We ran DFT-PBEsol on Al7 As1 N2 P4 in R3m, rhombohedral and found that its lowest optical phonon at the zone centre (negative if imaginary) is 48.30 cm⁻¹.
We ran DFT (r2SCAN) on Au1 C2 Zr3 in P6<sub>3</sub>/mmc, hexagonal and found that its interband ε2 (3 eV) is 16 and its interband ε2 (5 eV) is 8.3.